Q: What does MACE-MPA-0 (machine-learned potential) give for LiHZnP2O7 [P-1]?
A: The unit-cell volume (Z = 2) is 258.1 Å³.

Q: What does PBEsol give for Mn5Pt [Cmmm]?
A: The unit cell volume (12 atoms) is 140.2 Å³.

Q: What does PBE+D3 give for rock salt strontia?
A: The cell volume (Z = 4) is 137.9 Å³ and the volume per atom is 17.24 Å³.

Task: estimate the r2SCAN result for KGaAl6 [R-3m].
Answer: unit cell volume (hexagonal axes) 1124 Å³ and number of atoms in the cell 48

Q: What does r2SCAN give for Na4Al3Si3O12(O2) [P1]?
A: The unit cell volume (Z = 1) is 340.3 Å³ and the volume per atom is 14.18 Å³.

Q: What does r2SCAN give for Sc3Ru4In [R-3m]?
A: The volume of the conventional unit cell (hexagonal axes) is 391.7 Å³ and the number of atoms in the cell is 24.

Task: estimate the HSE06 result for K2NaRhF6 [Fm-3m].
Answer: conventional cell volume (Z = 4) 593.6 Å³

Task: estimate the LDA result for K2TaCl6 [Fm-3m].
Answer: volume of the conventional unit cell (Z = 4) 857.4 Å³ and volume per atom 23.82 Å³

Q: What does PET-OMat-S (machine-learned potential) give for Si3NbC2N2 [R3m]?
A: The cell volume (hexagonal axes) is 224.0 Å³ and the number of formula units Z is 3.

Q: What does SOGGA give for AlB2 [P6/mmm]?
A: The unit cell volume (3 atoms) is 25.29 Å³ and the volume per atom is 8.431 Å³.

Task: estimate the PBEsol result for Cu3AgTiTe4 [I222].
Answer: unit cell volume (18 atoms) 431.4 Å³ and volume per atom 23.97 Å³

Q: What does r²SCAN+rVV10 give for KSnP [R-3m]?
A: The volume of the conventional unit cell (hexagonal axes, 18 atoms) is 521.5 Å³.

Task: estimate the MS-B86bl result for MgSnSe2 [R-3m].
Answer: unit cell volume (hexagonal axes, 12 atoms) 293.6 Å³

Task: estimate the PBEsol result for W2Mo3 [Fmmm].
Answer: conventional cell volume 310.1 Å³ and number of formula units Z 4

Q: What does r²SCAN+rVV10 give for Li11Bi2I5 [R3m]?
A: The volume of the unit cell (hexagonal axes, Z = 3) is 1509 Å³.

Task: estimate the HISS result for Hf2CuIn [P4/mmm].
Answer: unit cell volume (4 atoms) 76.66 Å³ and volume per atom 19.17 Å³